According to r2SCAN, ordered Mg3In0.8Al0.2 [P4/mmm] has a unscreened plasma energy of free electrons of 7.52 eV, a least unscreened plasma energy over polarisations of 7.31 eV, a lowest plasmon of 11.52 eV, a plasmonic quality −ε1/ε2 at 633 nm of 1.7, a sunlight absorbed by an opaque piece of 16 % and a daylight through a 10 nm film of 19 %. According to r²SCAN+rVV10, Ca6Sb3O2 [I4/mmm] has a unscreened plasma energy of free electrons of 2.28 eV, a least unscreened plasma energy over polarisations of 1.79 eV, a lowest plasmon of 1.26 eV, a width of clear window above plasmon of 0.00 eV, a sunlight absorbed by an opaque piece of 74 % and a daylight through a 10 nm film of 83 %. At the r2SCAN level, ZnGa [Cmcm] shows a unscreened plasma energy of free electrons of 9.26 eV, a least unscreened plasma energy over polarisations of 8.28 eV, a lowest plasmon of 13.30 eV, a plasmonic quality −ε1/ε2 at 633 nm of 1.1, a sunlight absorbed by an opaque piece of 16 % and a daylight through a 10 nm film of 8 %. According to r2SCAN, the Sr-Ca-Ag compound SrCaAg [I4mm] has a unscreened plasma energy of free electrons of 4.35 eV, a plasmonic quality −ε1/ε2 at 633 nm of 1.9, a sunlight absorbed by an opaque piece of 31 %, a daylight through a 10 nm film of 61 % and a width of hyperbolic range of 0.00 eV. According to r2SCAN, the Ta-Nb-Mo compound Ta2Nb3Mo4 [P-3m1] has a unscreened plasma energy of free electrons of 6.41 eV, a least unscreened plasma energy over polarisations of 6.07 eV, a lowest plasmon of 10.96 eV, a plasmonic quality −ε1/ε2 at 633 nm of 0.07, a sunlight absorbed by an opaque piece of 33 % and a daylight through a 10 nm film of 17 %. According to r2SCAN, the Ni-Cu compound Ni3Cu [P4/mmm] has a unscreened plasma energy of free electrons of 4.99 eV, a least unscreened plasma energy over polarisations of 4.10 eV, a plasmonic quality −ε1/ε2 at 633 nm of 0.73, a sunlight absorbed by an opaque piece of 28 %, a daylight through a 10 nm film of 22 % and a width of hyperbolic range of 0.00 eV. According to r2SCAN, lanthanum platinum germanide (La5Pt2Ge5) [C2/m] has a unscreened plasma energy of free electrons of 1.94 eV, a least unscreened plasma energy over polarisations of 1.53 eV, a lowest plasmon of 13.65 eV, a sunlight absorbed by an opaque piece of 48 %, a daylight through a 10 nm film of 29 % and a width of hyperbolic range of 0.00 eV. At the r2SCAN level, Y3RhAu2Zn3 [P-62m] shows a unscreened plasma energy of free electrons of 3.97 eV, a least unscreened plasma energy over polarisations of 3.41 eV, a lowest plasmon of 13.32 eV, a plasmonic quality −ε1/ε2 at 633 nm of 0.60, a sunlight absorbed by an opaque piece of 37 % and a daylight through a 10 nm film of 35 %. At the r2SCAN level, the Ni-Rh compound NiRh2 [P4/nmm] shows a unscreened plasma energy of free electrons of 6.97 eV, a least unscreened plasma energy over polarisations of 5.84 eV, a lowest plasmon of 8.95 eV, a plasmonic quality −ε1/ε2 at 633 nm of 1.1, a sunlight absorbed by an opaque piece of 19 % and a daylight through a 10 nm film of 12 %. According to r²SCAN+rVV10, silver palladium telluride (AgPd4Te8) [F-43m] has a unscreened plasma energy of free electrons of 2.88 eV, a lowest plasmon of 16.40 eV, a plasmonic quality −ε1/ε2 at 633 nm of 0.02, a sunlight absorbed by an opaque piece of 45 %, a daylight through a 10 nm film of 29 % and a mean interband ε2 from 800 to 2500 nm of 28. According to r2SCAN, the Lu-Pb compound LuPb3 [Pm-3m] has a unscreened plasma energy of free electrons of 7.09 eV, a lowest plasmon of 13.29 eV, a plasmonic quality −ε1/ε2 at 633 nm of 0.85, a sunlight absorbed by an opaque piece of 25 %, a daylight through a 10 nm film of 19 % and a mean interband ε2 from 800 to 2500 nm of 46. At the r2SCAN level, the Y-Pd-Al compound Y2Pd4Al3 [Cmce] shows a unscreened plasma energy of free electrons of 3.32 eV, a least unscreened plasma energy over polarisations of 3.20 eV, a lowest plasmon of 13.59 eV, a plasmonic quality −ε1/ε2 at 633 nm of 0.40, a sunlight absorbed by an opaque piece of 40 % and a daylight through a 10 nm film of 33 %. At the r2SCAN level, the Mg-Zn-Bi compound MgZn4Bi [F-43m] shows a unscreened plasma energy of free electrons of 7.48 eV, a lowest plasmon of 12.35 eV, a plasmonic quality −ε1/ε2 at 633 nm of 1.4, a sunlight absorbed by an opaque piece of 15 %, a daylight through a 10 nm film of 11 % and a mean interband ε2 from 800 to 2500 nm of 101. At the r2SCAN level, the Zr-Pd-Zn compound ZrPdZn2 [Cmcm] shows a unscreened plasma energy of free electrons of 3.90 eV, a least unscreened plasma energy over polarisations of 3.71 eV, a lowest plasmon of 13.83 eV, a plasmonic quality −ε1/ε2 at 633 nm of 0.05, a sunlight absorbed by an opaque piece of 39 % and a daylight through a 10 nm film of 24 %. At the r2SCAN level, the Y-Cu-Zn compound Y2Cu6Zn [P-3m1] shows a unscreened plasma energy of free electrons of 4.65 eV, a lowest plasmon of 12.81 eV, a plasmonic quality −ε1/ε2 at 633 nm of 0.96, a sunlight absorbed by an opaque piece of 30 %, a daylight through a 10 nm film of 32 % and a width of hyperbolic range of 0.00 eV. According to r2SCAN, the Sr-Ag-Au-Ga compound SrAgAu2Ga [I-4m2] has a unscreened plasma energy of free electrons of 5.26 eV, a least unscreened plasma energy over polarisations of 4.55 eV, a lowest plasmon of 9.60 eV, a plasmonic quality −ε1/ε2 at 633 nm of 1.2, a sunlight absorbed by an opaque piece of 30 % and a daylight through a 10 nm film of 34 %. According to r2SCAN, magnesium gallium germanide (MgGaGe) [R-3m] has a unscreened plasma energy of free electrons of 4.83 eV, a least unscreened plasma energy over polarisations of 2.96 eV, a lowest plasmon of 13.93 eV, a sunlight absorbed by an opaque piece of 39 %, a daylight through a 10 nm film of 13 % and a width of hyperbolic range of 0.00 eV. According to r2SCAN, Zr4BS3 [Cmmm] has a unscreened plasma energy of free electrons of 3.75 eV, a least unscreened plasma energy over polarisations of 2.64 eV, a lowest plasmon of 19.88 eV, a plasmonic quality −ε1/ε2 at 633 nm of 0.13, a sunlight absorbed by an opaque piece of 47 % and a daylight through a 10 nm film of 36 %. At the r2SCAN level, Sc3Rh2PdGa3 [P-62m] shows a unscreened plasma energy of free electrons of 3.72 eV, a least unscreened plasma energy over polarisations of 3.53 eV, a lowest plasmon of 12.42 eV, a sunlight absorbed by an opaque piece of 41 %, a daylight through a 10 nm film of 25 % and a width of hyperbolic range of 0.00 eV. According to r2SCAN, titanium palladium phosphide (Ti5Pd4P4) [I4/m] has a unscreened plasma energy of free electrons of 2.47 eV, a least unscreened plasma energy over polarisations of 2.38 eV, a lowest plasmon of 18.92 eV, a plasmonic quality −ε1/ε2 at 633 nm of 0.01, a sunlight absorbed by an opaque piece of 45 % and a daylight through a 10 nm film of 25 %. According to r2SCAN, ZrPd12Bi3 [P4/mmm] has a unscreened plasma energy of free electrons of 3.13 eV, a least unscreened plasma energy over polarisations of 2.27 eV, a plasmonic quality −ε1/ε2 at 633 nm of 0.03, a sunlight absorbed by an opaque piece of 40 %, a daylight through a 10 nm film of 15 % and a width of hyperbolic range of 0.00 eV. According to r2SCAN, NiRh3B3 [R-3] has a unscreened plasma energy of free electrons of 3.26 eV, a least unscreened plasma energy over polarisations of 3.19 eV, a lowest plasmon of 22.70 eV, a sunlight absorbed by an opaque piece of 44 %, a daylight through a 10 nm film of 28 % and a width of hyperbolic range of 0.00 eV. According to r2SCAN, the La-Ir-Al compound LaIr2Al9 [I4_1/amd] has a unscreened plasma energy of free electrons of 2.56 eV, a least unscreened plasma energy over polarisations of 1.93 eV, a lowest plasmon of 16.47 eV, a sunlight absorbed by an opaque piece of 39 %, a daylight through a 10 nm film of 18 % and a width of hyperbolic range of 0.00 eV. According to r2SCAN, the Th-Rh-Sn compound ThRhSn [P-62m] has a unscreened plasma energy of free electrons of 2.16 eV, a least unscreened plasma energy over polarisations of 1.64 eV, a lowest plasmon of 14.56 eV, a sunlight absorbed by an opaque piece of 48 %, a daylight through a 10 nm film of 21 % and a width of hyperbolic range of 0.00 eV. At the r2SCAN level, the V-Ni-Zn compound VNi5Zn2 [I4/mmm] shows a unscreened plasma energy of free electrons of 2.99 eV, a least unscreened plasma energy over polarisations of 2.82 eV, a lowest plasmon of 12.53 eV, a plasmonic quality −ε1/ε2 at 633 nm of 0.21, a sunlight absorbed by an opaque piece of 33 % and a daylight through a 10 nm film of 11 %. According to r2SCAN, HfPtAl [P-62c] has a unscreened plasma energy of free electrons of 2.07 eV, a least unscreened plasma energy over polarisations of 1.33 eV, a lowest plasmon of 18.25 eV, a sunlight absorbed by an opaque piece of 46 %, a daylight through a 10 nm film of 18 % and a width of hyperbolic range of 0.09 eV. At the r2SCAN level, the Sr-Ir-Al compound SrIrAl [P4/nmm] shows a unscreened plasma energy of free electrons of 3.55 eV, a least unscreened plasma energy over polarisations of 1.96 eV, a lowest plasmon of 6.22 eV, a plasmonic quality −ε1/ε2 at 633 nm of 0.01, a sunlight absorbed by an opaque piece of 41 % and a daylight through a 10 nm film of 27 %. At the r2SCAN level, GdS [Fm-3m] shows a unscreened plasma energy of free electrons of 5.00 eV, a lowest plasmon of 3.03 eV, a width of clear window above plasmon of 0.68 eV, a plasmonic quality −ε1/ε2 at 633 nm of 1.8, a sunlight absorbed by an opaque piece of 31 % and a daylight through a 10 nm film of 64 %. According to r2SCAN, the Sc-Ni-Zn compound ScNi4Zn8 [I4/mmm] has a unscreened plasma energy of free electrons of 5.15 eV, a least unscreened plasma energy over polarisations of 4.09 eV, a lowest plasmon of 13.28 eV, a sunlight absorbed by an opaque piece of 35 %, a daylight through a 10 nm film of 24 % and a width of hyperbolic range of 0.00 eV. According to r2SCAN, nickel iron selenide (Ni3FeSe4) [P-43m] has a unscreened plasma energy of free electrons of 2.81 eV, a lowest plasmon of 18.33 eV, a plasmonic quality −ε1/ε2 at 633 nm of 0.43, a sunlight absorbed by an opaque piece of 56 %, a daylight through a 10 nm film of 49 % and a mean interband ε2 from 800 to 2500 nm of 16. According to r2SCAN, rhodium boride (Rh2B) [Fdd2] has a unscreened plasma energy of free electrons of 3.18 eV, a least unscreened plasma energy over polarisations of 2.86 eV, a lowest plasmon of 23.83 eV, a plasmonic quality −ε1/ε2 at 633 nm of 0.32, a sunlight absorbed by an opaque piece of 37 % and a daylight through a 10 nm film of 23 %. According to r2SCAN, the Ir-Pd-Zn-Sn compound IrPdZnSn [I-4m2] has a unscreened plasma energy of free electrons of 6.28 eV, a least unscreened plasma energy over polarisations of 5.08 eV, a lowest plasmon of 15.70 eV, a plasmonic quality −ε1/ε2 at 633 nm of 0.08, a sunlight absorbed by an opaque piece of 40 % and a daylight through a 10 nm film of 33 %.